DFT results

Crystal  Symmetry  Theory  Remark  Total magnetic moment [μB per formula unit]
tetragonal ScMnBC  P4mm  DFT-r2SCAN  another spin order may be lower  2.52
tetragonal Li2CaBr4  I4/mmm  r2SCAN+rVV10  -  0.00
orthorhombic LiSr4BiTe3  Pmmn  r2SCAN+rVV10  -  0.00
tetragonal BaLa2H6  I4/mmm  DFT-r2SCAN  -  0.50
orthorhombic Sc3Ni4Si4  Immm  DFT-r2SCAN  -  0.42
trigonal Ra3AmTa2O9  P-3m1  DFT-r2SCAN  -  7.00
CoAuCuIn  F-43m  PW91  doubtful; another spin order may be lower  0.57
rhombohedral Cs3Lu2Cl9  R3m  r2SCAN+rVV10  -  0.00